Computed values

ordered In0.2Al0.8P [I-4] was studied in r²SCAN, where its lowest zone-center optical phonon frequency (negative if imaginary) equals 115.3 cm^-1, its κ_l,avg (300 K) equals 29.27 W/(m·K), its phonon thermal conductivity κ_ph in the plane normal to c at 300 K equals 29.83 W/(m·K), its c-axis lattice thermal conductivity at 300 K equals 28.15 W/(m·K) and its mean κ_lat of the monoisotopic crystal at T = 300 K equals 29.32 W/(m·K). Within PET-OMat-S (machine-learned potential), YScGaN3 [P3m1] is found to have a lowest zone-center optical phonon frequency (negative if imaginary) of 77.18 cm^-1.